DFT results

## RbAuH2S2 (Pm)
PET-OMAD-S (machine-learned potential) results
cell volume V (Z = 1): 126.6 Å³
volume per atom: 21.10 Å³

## Sc3Cd2In (P-3m1)
r2SCAN+rVV10 results
unit cell volume (6 atoms): 130.4 Å³
volume per atom: 21.73 Å³

## intermetallic RhCo3Ni2 (Pm)
r2SCAN results
volume of the conventional unit cell: 67.81 Å³
number of formula units Z: 1

## zirconium titanium oxide ZrTiO4 (P2/c)
PBE results
volume of the conventional unit cell: 157.5 Å³
number of atoms in the cell: 12